With r²SCAN, we obtain for La3Ni13B2 (space group #191) (remark: the magnetic order is undecided) a total magnetic moment of 0.00 μB per formula unit.
With PBE, we obtain for Sc3Ni4Si2B2 (space group #71) a total magnetic moment of 0.00 μB per formula unit.
With r2SCAN+rVV10, we obtain for scheelite-type AgReO4 a total magnetic moment of 0.00 μB per formula unit.
Calculations on ErY7Ta24N48 (space group #8) with r2SCANh (remark: 4f moments left out) yield a total magnetic moment of 0.00 μB per formula unit.
Calculations on Hf3Pd4Sn4 (space group #215) with r²SCAN yield a total magnetic moment of 0.00 μB per formula unit.
With r²SCAN, we obtain for RhGa2 (space group #225) a total magnetic moment of 0.00 μB per formula unit.
Calculations on Ba4Ta2O9 (space group P63/m) with r²SCAN yield a total magnetic moment of 0.00 μB per formula unit.
Calculations on cubic SrTaO3 with r²SCAN yield a total magnetic moment of 0.00 μB per formula unit.
With r2SCAN+rVV10, we obtain for SnSb2Te (space group #160) a total magnetic moment of 0.00 μB per formula unit.
With r²SCAN, we obtain for Cs2AgZrF8 (space group #83) a total magnetic moment of 0.00 μB per formula unit.
Calculations on RbK3(O2)4 (space group #139) with r²SCAN yield a total magnetic moment of 0.00 μB per formula unit.
With HSE06, we obtain for CoPdNi4 (space group #156) (remark: another spin order may be lower) a total magnetic moment of 5.22 μB per formula unit.
With r2SCAN+rVV10, we obtain for Cd6Te5S (space group #157) a total magnetic moment of 0.00 μB per formula unit.
Calculations on TbAsS (space group Pnma) with r²SCAN (remark: 4f moments left out) yield a total magnetic moment of 0.00 μB per formula unit.
Calculations on Ca3(SeO3)2Cl2 (space group #12) with r²SCAN yield a total magnetic moment of 0.00 μB per formula unit.
With r²SCAN, we obtain for FeAsO4 (space group #31) (remark: not the ground state) a total magnetic moment of 5.00 μB per formula unit.
Calculations on CoSn (space group P63/mmc) with optB88-vdW (remark: other calculations of this phase find no net moment) yield a total magnetic moment of 0.75 μB per formula unit.
With r2SCAN+rVV10, we obtain for InZr4Te8 (space group #166) a total magnetic moment of 0.00 μB per formula unit.
With r²SCAN, we obtain for PtCo3Al4 (space group #229) (remark: another spin order may be lower) a total magnetic moment of 1.89 μB per formula unit.
With PBEsol, we obtain for Pd3Au2CoSn2 (space group Pmm2) (remark: not the ground state) a total magnetic moment of 1.46 μB per formula unit.
With MS0, we obtain for Fe9Ge (space group #12) a total magnetic moment of 21.01 μB per formula unit.
With HSE06, we obtain for ScTa2VRu4 (space group #123) (remark: another spin order may be lower) a total magnetic moment of 1.90 μB per formula unit.
With PBEsol, we obtain for WCo5 (space group #38) (remark: another spin order may be lower) a total magnetic moment of 4.76 μB per formula unit.
Calculations on Cs2CrBr4 (space group #64) with r2SCAN+U+rVV10 (remark: the magnetic order is undecided) yield a total magnetic moment of 4.00 μB per formula unit.